Q: What does HSE give for an interstitial Cl atom (Cl_i) in amorphous HfSiNO (atomic ratio Hf:Si:N:O = 18.2:18.2:18.2:45.5) (remark: this method failed its lab check in oxides; a learned potential made the glass)?
A: The site-to-site spread (1σ) of the (+1/0) transition level above the valence band maximum is 0.36 eV, the site-to-site spread (1σ) of the (0/-1) transition level above the valence band maximum is 0.37 eV and the site-to-site spread (1σ) of the (+1/-1) transition level above the valence band maximum is 0.33 eV.

Task: estimate the r2SCAN+U result for Co1 Ge1 O6 Tl2 in No. 146.
Answer: EFG tensor eigenvalue V_zz for Co 9.55 ×10²¹ V/m², η of the EFG at Co 0.00, magnitude of the Co quadrupole coupling constant 96.9 MHz, highest Co NQR frequency 20.8 MHz, EFG tensor eigenvalue V_zz for Ge 0.47 ×10²¹ V/m² and η of the EFG at Ge 0.01

Q: What does r2SCAN+rVV10 give for LaS (lanthanum monosulfide) in No. 194?
A: The density of electronic states at ε_F is 0.20 per eV per atom.

Task: estimate the HSE result for the cadmium zinc selenide CdZnSe2 in No. 160 (ε_biax = -2% in the (0001) plane).
Answer: atomic volume 25.3 Å³ per atom

Task: estimate the r2SCAN+U result for VSbO5 in C2/c.
Answer: atomic volume 13.8 Å³ per atom

Q: What does r²SCAN give for C2 P1 Si1 W4 in No. 187?
A: The density of states within about 0.2 eV of the Fermi energy is 0.516 states/eV per atom.

Task: estimate the r²SCAN result for the Y-Pt-Cu compound Y3Pt5Cu2 in No. 127.
Answer: CIELAB lightness L* 80, a* value 1, b* 5 and CIELAB chroma 5

Task: estimate the r²SCAN result for the Ba-Ag-Au compound Ba2Ag2Au in No. 12.
Answer: Ba 5d PDOS at E_F (states/eV/Ba atom) 0.88, Ag 4d PDOS at E_F (states/eV/Ag atom) 0.028 and Au 5d PDOS at E_F (states/eV/Au atom) 0.045

Q: What does r²SCAN give for Ca11Mn2N10 in Cm?
A: The E_f is -0.95 eV atom⁻¹.

Q: What does r²SCAN give for the francium palladium carbide Fr2PdC2 in No. 164?
A: The average Bader charge of Fr is 0.76 e, the average Bader charge of Pd is -0.26 e and the average Bader charge of C is -0.63 e.

Task: estimate the HSE06+SOC result for n-type carriers in LaP3O9 (lanthanum metaphosphate) in No. 20.
Answer: peak thermoelectric power factor per relaxation time at 300 K 3.0 ×10¹⁰ W/(m K² s), peak thermoelectric power factor per relaxation time at 600 K 6.6 ×10¹⁰ W/(m K² s) and peak thermoelectric power factor per relaxation time at 900 K 8.7 ×10¹⁰ W/(m K² s)

Q: What does r2SCAN+rVV10 give for La4 Pd1 S1 Se2 in No. 10?
A: The La 5d PDOS at E_F (states/eV/La atom) is 0.86, the La 4f PDOS at E_F (states/eV/La atom) is 0.10, the Pd 4d PDOS at E_F (states/eV/Pd atom) is 0.077, the Se 4p PDOS at E_F (states/eV/Se atom) is 0.067 and the S 3p PDOS at E_F (states/eV/S atom) is 0.041.

Q: What does r2SCAN+SOC give for n-type carriers in B1 O4 V1 in No. 82 (remark: The electrons are so heavy that they may hop rather than move in bands, which the calculation assumes)?
A: The peak thermoelectric power factor per relaxation time at 300 K is 19 ×10¹⁰ W/(m K² s), the peak thermoelectric power factor per relaxation time at 600 K is 19 ×10¹⁰ W/(m K² s) and the peak thermoelectric power factor per relaxation time at 900 K is 17 ×10¹⁰ W/(m K² s).

Q: What does r2SCAN+U give for C4 Cd1 Fe3 O12 in No. 1?
A: The average Bader charge of Cd is 1.44 e, the average Bader charge of Fe is 1.56 e, the average Bader charge of C is 2.39 e and the average Bader charge of O is -1.31 e.

Q: What does r²SCAN give for the Sc-Cu-Ga compound ScCu4Ga2 in No. 166?
A: The Sc 3d PDOS at E_F (states/eV/Sc atom) is 1.01, the Cu 3d PDOS at E_F (states/eV/Cu atom) is 0.15, the Ga 4s PDOS at E_F (states/eV/Ga atom) is 0.033 and the Ga 4p PDOS at E_F (states/eV/Ga atom) is 0.73.

Task: estimate the LDA result for CO2 (carbon dioxide) in No. 15 (at a pressure of 6 GPa).
Answer: average electron effective mass 0.81 mₑ